Experimental results

CeAu2Si2 by measurement -> Sommerfeld coefficient 11 mJ/(mol K²)
Li2Pt3B by measurement -> Sommerfeld coefficient 9.6 mJ/(mol K²)
Nb0.38Re0.62 (I-43m, α-Mn type) by measurement -> Sommerfeld coefficient 2.4 mJ/(mol K²)
Eu0.96Fe4Sb12 (Im-3, filled skutterudite) by measurement -> Sommerfeld coefficient 85 mJ/(mol K²)
Ni (Fm-3m, fcc) by measurement -> Sommerfeld coefficient 7 mJ/(mol K²)
Ga (rough value) by measurement -> Sommerfeld coefficient 0.63 mJ/(mol K²)
NbN0.81C0.09 (Fm-3m, B1) by measurement -> Sommerfeld coefficient 3.4 mJ/(mol K²)
Ti0.5Nb0.5 (normal state) by measurement -> Sommerfeld coefficient 11 mJ/(mol K²)
Hf (P63/mmc, hcp) by measurement -> Sommerfeld coefficient 2.2 mJ/(mol K²)
Ti (P63/mmc, hcp) by measurement -> Sommerfeld coefficient 3.4 mJ/(mol K²)
CePd2In (below 0.6 K, in antiferromagnetic state) by measurement -> Sommerfeld coefficient 137 mJ/(mol K²)
CeNi2Sn2 (CaBe2Ge2 type) by measurement -> Sommerfeld coefficient 250 mJ/(mol K²)
Nb (rough value) by measurement -> Sommerfeld coefficient 8.4 mJ/(mol K²)
UNiCu4 (approximate, extrapolated from higher temperatures) by measurement -> Sommerfeld coefficient 50 mJ/(mol K²)
Ti0.95Mo0.05 (as-quenched) by measurement -> Sommerfeld coefficient 4.4 mJ/(mol K²)
LaNi3Cu2 (polycrystal, Haucke compound) by measurement -> Sommerfeld coefficient 16 mJ/(mol K²)
Nb (Im-3m, bcc) by measurement -> Sommerfeld coefficient 7.8 mJ/(mol K²)
Al by measurement -> Sommerfeld coefficient 1.4 mJ/(mol K²)
Sc by measurement -> Sommerfeld coefficient 11 mJ/(mol K²)
NpNiSi2 (low temperature, below 12 K) by measurement -> Sommerfeld coefficient 133 mJ/(mol K²)
Nb4Sn (8 K) by measurement -> Sommerfeld coefficient 29 mJ/(mol K²)
LaC1.35 (I-43d, sesquicarbide, Pu2C3 type) by measurement -> Sommerfeld coefficient 4.8 mJ/(mol K²)
Au (critically evaluated literature value) by measurement -> Sommerfeld coefficient 0.73 mJ/(mol K²)
CoSe2 (Pa-3, pyrite) by measurement -> Sommerfeld coefficient 18 mJ/(mol K²)